First-principles data

monoclinic barium magnesium molybdenum fluoride (BaMgMoF7) (P2_1/c, monoclinic) was studied in r²SCAN+U, where its unit cell volume (40 atoms) equals 550.4 Å³.

wurtzite GaN (P63mc) was studied in MACE-MPA-0 (machine-learned potential), where its unit cell volume (4 atoms) equals 46.70 Å³.